Y2HgMn4Te4O24 [P-1, No. 2] by r2SCAN+U → unit cell volume 438.2 Å³, number of atoms in the cell 35
InAsSe3 [R3m, No. 160] by r2SCAN+rVV10 → unit cell volume (hexagonal axes) 363.4 Å³, number of formula units Z 3
MgZn3W4S16 [C2] by PET-MAD-S 1.6 (machine-learned potential) → unit cell volume (48 atoms) 1040 Å³
ScWC2 [P63/mmc, No. 194] by PBEsol → unit cell volume 86.88 Å³, number of atoms in the cell 8